{"formula": "rhombohedral CsSnBr₃ (cesium tin tribromide)", "sg": "R3̄c", "xc": "r2SCAN+rVV10", "D_calc [g/cm³]": 4.28, "formation energy with respect to competing phases [meV atom⁻¹]": 3, "cohesive energy [eV per atom]": 3.09}
{"formula": "monoclinic I₂O₅ (iodine(V) oxide)", "sg": "C2", "xc": "r²SCAN", "D_calc [g/cm³]": 5.20, "formation energy with respect to competing phases [meV atom⁻¹]": 38, "cohesive energy [eV per atom]": 2.57, "lab value": "I2O5 (P21/c): density = 4.98 g/cm³ (298 K)"}